Computed values

crystal	space group	functional	result
MgRh6Si4	P-6m2	DFT (r2SCAN)	C11 318 GPa; C12 151 GPa; C13 177 GPa; C33 282 GPa; C44 105 GPa
TiPd5Ag2	I4/mmm	DFT (r2SCAN)	C11 217 GPa; C12 126 GPa; C13 138 GPa; C33 201 GPa; C44 81.1 GPa; C66 76.9 GPa
YMg5Rh6	Cmmm	DFT (r2SCAN)	C11 208 GPa; C12 72.2 GPa; C13 91.8 GPa; C22 209 GPa; C23 89.4 GPa; C33 192 GPa
YZnPO	P4/nmm	DFT (r2SCAN)	C11 209 GPa; C12 42.1 GPa; C13 44.4 GPa; C33 130 GPa; C44 20.3 GPa; C66 49.9 GPa
Hf3Ni2Ru	P4/mmm	DFT (r2SCAN)	C11 292 GPa; C12 114 GPa; C13 127 GPa; C33 255 GPa; C44 46.9 GPa; C66 54.3 GPa
Hf6RuAl2	P-62m	DFT (r2SCAN)	C11 201 GPa; C12 98.3 GPa; C13 79.9 GPa; C33 206 GPa; C44 75.4 GPa
Pb2Se5	P1	r2SCAN+rVV10	C24 -3.1 GPa; C25 3.5 GPa; C26 -3.4 GPa; C34 -4.6 GPa; C35 3.4 GPa; C36 -1.2 GPa
Ba2InSi	Amm2	DFT (r2SCAN)	C44 16.0 GPa; C55 13.0 GPa; C66 28.5 GPa
Li5NbO5	C2/c	DFT (r2SCAN)	C44 62.4 GPa; C55 41.5 GPa; C66 52.5 GPa; C15 7.1 GPa; C25 1.2 GPa; C35 -2.3 GPa
Ba2Ir2InSn3	Cm	DFT (r2SCAN)	C11 73.0 GPa; C12 38.3 GPa; C13 37.3 GPa; C22 122 GPa; C23 66.9 GPa; C33 108 GPa
Bi2NiMnO6	R3	r2SCAN+U	C15 5.8 GPa
SrCaMn(PO4)2	P-1	r2SCAN+U	C11 116 GPa; C12 52.6 GPa; C13 60.4 GPa; C22 150 GPa; C23 58.1 GPa; C33 136 GPa